Simulation summary

DFT-LDA gives Cd3S5Se3Zn5 in P3m1 a cell volume of 348.3 Å³, a number of formula units Z of 1 and a volume per atom of 21.77 Å³. r²SCAN gives LaPtIn3 in I4mm a cell volume of 248.5 Å³, a number of formula units Z of 2 and a volume per atom of 24.85 Å³. GGA-PBE predicts that O5TiW in I4mm has a cell volume (Z = 2) of 246.1 Å³ and a volume per atom of 17.58 Å³. GGA-PBEsol gives MgRh4CoGa2 in P4/mmm a cell volume (Z = 1) of 107.4 Å³. PET-OMat-S (machine-learned potential) predicts that La3In2 in Immm has a cell volume (10 atoms) of 325.9 Å³ and a volume per atom of 32.59 Å³. vdW-DF3-opt2 gives Mg(OH)Cl in P21/m a cell volume (8 atoms) of 111.9 Å³. PET-OMat-S+D3(BJ) (machine-learned potential) gives orthorhombic SiSe2 in Ibam a cell volume of 324.9 Å³, a number of formula units Z of 4 and a volume per atom of 27.07 Å³. PBE+D3(BJ) predicts that NbSSe in P-6m2 has a cell volume of 119.5 Å³ and a number of atoms in the cell of 6.